At the DFT-r2SCAN level, SnGeSi (Imm2, No. 44) shows a volume of the unit cell (6 atoms) of 128.3 Å³.

At the DFT-HSE06 level, Ag16Ge7SiO24 (P1, No. 1) shows a cell volume of 699.4 Å³, a number of formula units Z of 1 and a volume per atom of 14.57 Å³.